First-principles data

Q: What does r2SCAN give for K2Li2(SeO3)(SeO4) (P1)?
A: The volume is 16.0 Å³ per atom.